Calculations on Rh2CrGa [I4/mmm] with r²SCAN yield a mean Bader charge (Rh) of -0.74 e, a mean Bader charge (Cr) of 0.98 e and a mean Bader charge (Ga) of 0.49 e.

Calculations on ordered Sn0.5Si0.5S2 [I-4] with PBEsol yield a birefringence (extraordinary less ordinary index) of 0.078.

Calculations on the (010) surface plane of TaON [C2/m] (outermost layer TaON, subsurface TaON, from the bulk band edges) with HSE06 yield a surface electron affinity of 3.8 eV.

With r²SCAN, we obtain for CaPdPt2Si2 [P-3m1] an elastic constant (C11) of 241 GPa, an elastic constant (C12) of 125 GPa, an elastic constant (C13) of 77.9 GPa, an elastic constant (C33) of 115 GPa, an elastic constant (C44) of 45.5 GPa and an elastic constant (C14) of 23.7 GPa.

Calculations on a V_Ba⁰ center in BaSr2Zn [C2/m] (32-atom cell) with PBEsol yield a density of states within about 0.4 eV of the Fermi level of 1.040 states/eV per atom.

Calculations on BaNdMn2O5 [P4/mmm] with r2SCAN+U yield an absorption of a small sphere in water (400 to 700 nm) of 2.1 μm²/μm³ and an absorption of a small sphere in water (700 to 1350 nm) of 18 μm²/μm³.

With HSE06, we obtain for SrMg5P4 [P-3m1] a calculated band gap of 1.9 eV.

With HSE06, we obtain for RhPdZn2 [P4/mmm] (remark: doubtful: it includes the strain energy of another functional's geometry) a formation energy of -0.7 eV per atom.

Calculations on BaDyCuTe3 [Cmcm] (at 600 K) with r2SCAN+rVV10 yield a lattice thermal conductivity of 0.81 W/(m K), an isotopically pure lattice thermal conductivity of 0.81 W/(m K), a lattice thermal conductivity in 100 nm grains of 0.71 W/(m K), a lattice thermal diffusivity of 0.60 mm²/s, an isochoric heat capacity of 1.34 MJ/(m³ K) and a heat capacity weighted anharmonic linewidth percent of frequency of 6.3.

Calculations on Ti2Ni2Ir2ZnAl [P-4m2] with r²SCAN yield a mean interband ε2 from 800 to 2500 nm of 24.

With r²SCAN, we obtain for ordered Hf0.5Ti0.5Nb [F-43m] a states at Fermi level with spin-orbit coupling of 1.20 per eV per atom and a cohesive energy with spin-orbit coupling of 5.78 eV/atom.

With r²SCAN, we obtain for BaAg2In [P6_3/mmc] a shear modulus of 17.9 GPa, a Young's modulus of 46.7 GPa, a Poisson ratio of 0.30, a density of 6.72 g/cm³, a hydrostatic bulk modulus of 37.8 GPa and a universal anisotropy index of 0.84.

Calculations on Na3RuBr7 [Cm] with r2SCAN+rVV10 yield an energy above hull of 76 meV/atom, a cohesive energy of 2.92 eV/atom and a density of 3.48 g/cm³.

Calculations on CaZrN2 [R-3m] with r²SCAN yield a bulk over shear modulus of 1.31, a longitudinal sound speed of 8.42 km/s, a transverse sound speed of 5.18 km/s, a mean sound speed of 5.71 km/s, a Debye temperature of 718 K and a minimum lattice thermal conductivity of 1.9 W/(m K).

Calculations on CuIr on amorphous Al2O3 with r²SCAN (remark: a learned potential made the glass) yield a work function of the parted electrode of 4.39 eV and a unrelaxed work of separation of 1.47 J/m².

Calculations on a Zr_Y center in orthorhombic YAlO3 with r2SCAN with HSE06 band edges yield a unpaired electrons (charge +1) of 0.00, a unpaired electrons (charge 0) of 1, a unpaired electrons (charge -1) of 2 and a unpaired electrons (charge -2) of 3.